Calculated properties

[r2SCAN+U+rVV10] CsYCoBr6 [C2, no. 5]: mean Bader charge (Cs) = 0.88 e, mean Bader charge (Y) = 2.10 e, mean Bader charge (Co) = 1.16 e, mean Bader charge (Br) = -0.69 e
[HSE06 + SOC] BaZnAs2O7 [P21/c, no. 14], n-type conduction: Seebeck coefficient at 600 K (doping 1e+18 per cm³) = -478 μV/K, Seebeck coefficient at 600 K (doping 1e+19 per cm³) = -283 μV/K, Seebeck coefficient at 600 K (doping 1e+20 per cm³) = -114 μV/K
[evGW@r2SCAN] cinnabar-type HgSe [P3221]: calculated smallest direct gap = 1.762 eV, median energy of the optical transitions = 4.524 eV [experiment: HgSe (F-43m): band gap 0.0 eV (zero-gap material)]
[r²SCAN] VNi2Al5 [I4/mmm, no. 139]: bulk modulus = 146 GPa
[r²SCAN] PdPt8Al2 [C2/m]: unscreened plasma energy of free electrons = 3.70 eV, least unscreened plasma energy over polarisations = 3.27 eV, plasmonic quality −ε1/ε2 at 633 nm = 0.59, sunlight absorbed by an opaque piece = 30 %, daylight through a 10 nm film = 21 %, width of hyperbolic range = 0.00 eV
[r²SCAN] Sr12Al14O33 [I-4, no. 82]: electron density of states mass = 0.52 m_e, effective density of conduction states at 300 K = 9.4e+18 per cm³, distance to the next conduction band = 1.16 eV, hole density of states mass = 25 m_e, effective density of valence states at 300 K = 3.1e+21 per cm³, distance to the next valence band = 0.00 eV
[r²SCAN] β-Zr2N2S, at 600 kelvin: cubic forces at classical thermal displacements percent of harmonic = 18, four phonon percent of heat carrying phonons scattering = 6, tunnelling percent of conductivity = 2
[HSE06] Ag3TlBi2O6 [C2/m, no. 12] (remark: doubtful: the cell and its end members may not have kept one structure): energy of mixing from AgTlO2 and AgBiO2 in the R-3m structure = -14.95 meV/atom
[r²SCAN] Zr3O5(SO3) [P21/c, no. 14]: density = 4.87 g/cm³, cohesive energy = 6.57 eV/atom
[r²SCAN] double perovskite La2ZnIrO6: hole mass (along b) = 2.7 m_e, hole mass (at 7° from a) = 4.9 m_e, hole mass (at 7° from the normal to the ab plane) = 12 m_e
[LDA] BaSrHfNbO6 [F-43m, no. 216]: density of states within about 0.2 eV of the Fermi level = 0.219 states/eV per atom
[r2SCAN+rVV10] EuI2 [P21/c, no. 14]: electron mass (at 20° from a) = 0.54 m_e, electron mass (at 20° from the normal to the ab plane) = 1.1 m_e, electron mass (along b) = 4.9 m_e
[HSE06] TiTeSe4 [P2/m]: calculated least direct gap = 0.65 eV, calculated band gap with spin-orbit coupling = 0.45 eV, calculated least direct gap with spin-orbit coupling = 0.59 eV
[r²SCAN] Pd8Bi2As [C2/m, no. 12]: permittivity at 633 nm (ε1) = -4.6, permittivity at 633 nm (ε2) = 20
[r²SCAN] PuCmFe4 [R-3m, no. 166]: bulk modulus = 101 GPa
[r²SCAN] Rh2Pt8Ag [C2/m, no. 12]: field gradient Vzz (Rh) = -1.45 ×10²¹ V/m², field gradient's asymmetry (Rh) = 0.66, field gradient Vzz (Ag) = -0.40 ×10²¹ V/m², field gradient's asymmetry (Ag) = 0.81
[r2SCAN+rVV10] Bi4SnSe7 [P-3m1, no. 164]: bulk over shear modulus = 1.65, longitudinal sound speed = 2.99 km/s, transverse sound speed = 1.73 km/s, mean sound speed = 1.92 km/s, Debye temperature = 187 K, minimum lattice thermal conductivity = 0.38 W/(m K)
[r²SCAN] wurtz-stannite MgCu2SiS4, biaxially strained by +1% in the (001) plane: lowest optical phonon at the zone centre (negative if imaginary) = 61.26 cm⁻¹, mean electronic relative permittivity = 5.991, long-wavelength refractive index (mean over directions) = 2.448
[r2SCAN+rVV10] SrSb5 [C2/m, no. 12]: colour CIELAB (L*) = 87, colour CIELAB (a*) = -1, colour CIELAB (b*) = -1, colour CIELAB (C*) = 2
[HSE06 + SOC] junction between In0.3125Al0.4375Ga0.25As and AlxGa1−xAs (x = 0.875), pseudomorphic on GaAs(001): electron barrier from the first layer into the second = 0.044 eV, hole barrier from the first layer into the second = 0.383 eV, calculated first layer's gap = 1.537 eV, calculated second layer's gap = 1.965 eV
[r²SCAN] Ba3ThF10 [Cmcm]: electron mass (along c) = 1.9 m_e, electron mass (along b) = 2.2 m_e, electron mass (along a) = 3.1 m_e
[r²SCAN] Y2ScIn9 [P4/mmm]: plasma frequency = 5.77 eV, rms Fermi velocity = 7.94 ×10⁵ m/s, resistivity times mean free path = 12.8 ×10⁻¹⁶ Ω m², lowest plasma frequency = 5.75 eV, highest plasma frequency = 5.81 eV, resistivity times mean free path along best axis = 12.8 ×10⁻¹⁶ Ω m²
[r²SCAN] La2NiAl [R3m, no. 160]: states at the Fermi level = 1.02 per eV per atom
[r²SCAN] Ba4IrAg [C2/c]: states at the Fermi level per eV per atom of its element (Ba 5d) = 0.40, states at the Fermi level per eV per atom of its element (Ir 5d) = 0.091, states at the Fermi level per eV per atom of its element (Ag 4d) = 0.012